Ga2TaO3 in Cmcm, No. 63
functional: DFT (r2SCAN)
cell volume (24 atoms): 390.0 Å³

CaTmCuSe2S in Cmcm, No. 63
functional: DFT (r2SCAN)
cell volume (24 atoms): 517.2 Å³

Nb2PbC in P63/mmc, No. 194
functional: vdW-DF2
cell volume (Z = 2): 146.0 Å³
volume per atom: 18.26 Å³

Ni3SnBiS2 in R-3m, No. 166
functional: DFT (r2SCAN)
cell volume (hexagonal axes): 360.4 Å³
number of atoms in the cell: 21